Computed values

Cs₂PbC₁₄Bi₆ (space group P-3) / r2SCAN+rVV10 / bulk modulus K 56 GPa
Cu2Zn3(SO4)2(OH)6·4H2O (space group P-1) / r²SCAN / bulk modulus K 43 GPa
Al₃Fe₂Mn (space group P4/mmm) / PET-OMat-S (machine-learned potential) / bulk modulus K 155 GPa
In₂SrGe₂ (space group P-3m1) / r²SCAN / bulk modulus K 48 GPa
Zr2TiNi4P4 (space group Pm) / r²SCAN / bulk modulus K 167 GPa
KC₃O₃ (space group Fddd) / r²SCAN / bulk modulus K 21 GPa
Ru₃Sb₂ (space group P-3m1) / HSE / bulk modulus K 194 GPa
SnZnTeO₆ (space group P312) / MACE-MPA-0 (machine-learned potential) / bulk modulus K 115 GPa